DFT (PBEsol) gives Pt2GeSi2 [No. 139] a unit-cell volume of 161.8 Å³ and a number of formula units Z of 2.

r2SCAN meta-GGA predicts that Li5AgCu4 [No. 65] has a cell volume V of 274.6 Å³ and a number of atoms in the cell of 20.

PBE+D3(BJ) predicts that wurtzite beryllium selenide has a unit cell volume (Z = 2) of 66.76 Å³ and a volume per atom of 16.69 Å³.

PET-OMAD-S (machine-learned potential) gives HfPtPd2Ge2 [P2/m] a volume of the conventional unit cell (12 atoms) of 190.5 Å³.

r2SCAN+rVV10 gives vacancy-ordered double perovskite cesium tellurium bromide a cell volume V of 1283 Å³, a number of atoms in the cell of 36 and a volume per atom of 35.64 Å³.

MACE-MPA-0 (machine-learned potential) predicts that La2PtSe [No. 123] has a unit-cell volume of 113.0 Å³, a number of formula units Z of 1 and a volume per atom of 28.26 Å³.

DFT (PBEsol) gives Pb3SnHgS5 [No. 160] a unit cell volume (hexagonal axes, Z = 3) of 724.0 Å³.

MACE-MPA-0 (machine-learned potential) gives HfTi4Cr2N7 [No. 160] a unit cell volume (hexagonal axes, Z = 3) of 407.7 Å³.

r2SCAN meta-GGA predicts that TaMnAl5Si [No. 123] has a unit cell volume of 116.9 Å³ and a number of formula units Z of 1.

Stillinger-Weber (force field) gives CdHgZn2Te4 [Pm] a conventional cell volume (8 atoms) of 247.8 Å³.

DFT (PBEsol) predicts that ordered Mg0.5Zn0.5SiO3 [No. 156] has a unit cell volume (10 atoms) of 95.36 Å³.

DFT (PBEsol) gives PdFeCo3Ni3 [P4mm] a unit cell volume (8 atoms) of 88.74 Å³.

r2SCAN+SOC predicts that ZrNb2Al [No. 123] has a volume of the unit cell (Z = 1) of 74.63 Å³ and a volume per atom of 18.66 Å³.

r2SCAN+rVV10 gives BaAg2C4 [No. 191] a volume of the unit cell of 134.8 Å³, a number of atoms in the cell of 7 and a volume per atom of 19.26 Å³.

SG4 gives niobium monosulfide [No. 187] a unit cell volume of 30.09 Å³, a number of atoms in the cell of 2 and a volume per atom of 15.05 Å³.

r2SCAN meta-GGA gives WFeAl2Si2 [No. 51] a volume of the conventional unit cell (Z = 2) of 157.7 Å³.

LAK gives AuAgCu2 [P4/mmm] a unit-cell volume (Z = 1) of 62.71 Å³.

r2SCAN+rVV10 gives Be3TeSe2 [No. 44] a cell volume V (Z = 2) of 225.2 Å³.

r2SCAN meta-GGA predicts that Mg3Co [No. 185] has a unit cell volume of 458.9 Å³ and a number of atoms in the cell of 24.

DFT (PBEsol) gives Co2NiPt2CuAl6 [No. 25] a unit cell volume of 152.8 Å³ and a number of atoms in the cell of 12.

r2SCAN meta-GGA gives alpha-chromia a volume of the conventional unit cell (hexagonal axes, Z = 6) of 288.9 Å³ and a volume per atom of 9.630 Å³.

r2SCAN+D3(BJ) gives GeZr4S3Se7 [No. 156] a conventional cell volume (15 atoms) of 362.0 Å³.

DFT (PBEsol) predicts that MnAl2O4 spinel [Fd-3m] has a cell volume of 548.2 Å³ and a number of formula units Z of 8.

r2SCAN meta-GGA gives Rb2GaPu3O12 [C2/m] a unit cell volume (Z = 2) of 608.8 Å³ and a volume per atom of 16.91 Å³.

r2SCAN meta-GGA predicts that Ni3Mo2N4 [No. 7] has a conventional cell volume (Z = 4) of 394.2 Å³ and a volume per atom of 10.95 Å³.

PET-OMat-S (machine-learned potential) predicts that L10 PtMn (remark: doubtful: it relaxed to a cell whose proportions differ from the given one's by over 8%) has a cell volume of 29.97 Å³, a number of formula units Z of 1 and a volume per atom of 14.98 Å³.

r2SCAN+rVV10 predicts that C4H7N7O4 [No. 2] has a volume of the conventional unit cell (44 atoms) of 402.2 Å³.

DFT (PBEsol) predicts that CdTiTeO6 [No. 149] has a unit cell volume of 111.0 Å³ and a number of atoms in the cell of 9.

HSE06 hybrid DFT predicts that Zn2SeS [R3m] (remark: doubtful: the cell may not be fully relaxed) has a cell volume (hexagonal axes) of 217.0 Å³ and a number of formula units Z of 3.

MACE-MPA-0 (machine-learned potential) predicts that MnP-type PdGe [Pnma] has a unit cell volume of 131.8 Å³, a number of formula units Z of 4 and a volume per atom of 16.48 Å³.

SevenNet-l3i5 (machine-learned potential) predicts that silver metasilicate [No. 19] has a cell volume of 337.3 Å³ and a number of atoms in the cell of 24.

DFT (PBE) gives Li2MgSi [No. 216] a unit cell volume (16 atoms) of 258.7 Å³.